formula, space group, theory, result
Ca2Ir2Ga3Al, Cm, DFT (r2SCAN), 3p-projected electron count per Al site in the occupied bands 2.2; mean energy of the filled aluminum 3p states measured from the Fermi level -3.19 eV
PdCuAs6, C2/m, DFT (r2SCAN), 4p-projected electron count per As site in the occupied bands 3.3; mean energy of the filled arsenic 4p states measured from the Fermi level -3.77 eV
Y2ScIn3Te6, C2/m, r2SCAN+rVV10, 4d-projected electron count per Y site in the occupied bands 1.9; 3d-projected electron count per Sc site in the occupied bands 1.7; mean energy of the filled scandium 3d states measured from the Fermi level -3.23 eV; 5s-projected electron count per In site in the occupied bands 1.9; mean energy of the filled indium 5s states measured from the Fermi level -4.44 eV; 5p-projected electron count per In site in the occupied bands 1.1
Sc5Te3, P63/mcm, DFT (r2SCAN), 3d-projected electron count per Sc site in the occupied bands 2.1; mean energy of the filled scandium 3d states measured from the Fermi level -1.88 eV; 5s-projected electron count per Te site in the occupied bands 1.6; mean energy of the filled tellurium 5s states measured from the Fermi level -13.23 eV; 5p-projected electron count per Te site in the occupied bands 4.5; mean energy of the filled tellurium 5p states measured from the Fermi level -5.03 eV
Na2Cr2TaSe6, C2/m, DFT (r2SCAN), 3d-projected electron count per Cr site in the occupied bands 4.7; centre of gravity of the occupied Cr 3d states with respect to the top of the valence band -2.88 eV; 5d-projected electron count per Ta site in the occupied bands 3.6; 4p-projected electron count per Se site in the occupied bands 4.7; centre of gravity of the occupied Se 4p states with respect to the top of the valence band -3.58 eV
Bi2InO4Cl, P4/mmm, DFT (r2SCAN), 6s-projected electron count per Bi site in the occupied bands 1.7; centre of gravity of the occupied Bi 6s states with respect to the top of the valence band -8.36 eV; 6p-projected electron count per Bi site in the occupied bands 1.4; centre of gravity of the occupied Bi 6p states with respect to the top of the valence band -3.45 eV; 5s-projected electron count per In site in the occupied bands 0.6; centre of gravity of the occupied In 5s states with respect to the top of the valence band -5.04 eV
NbNi12Si3, P4/mmm, DFT (r2SCAN), 4d-projected electron count per Nb site in the occupied bands 4.4; mean energy of the filled niobium 4d states measured from the Fermi level -3.98 eV; 3d-projected electron count per Ni site in the occupied bands 8.9; mean energy of the filled nickel 3d states measured from the Fermi level -2.42 eV; 3p-projected electron count per Si site in the occupied bands 3.0; mean energy of the filled silicon 3p states measured from the Fermi level -5.25 eV
FeMoO4F, C2/c, r2SCAN+U, 2p-projected electron count per F site in the occupied bands 5.7; centre of gravity of the occupied F 2p states with respect to the top of the valence band -2.89 eV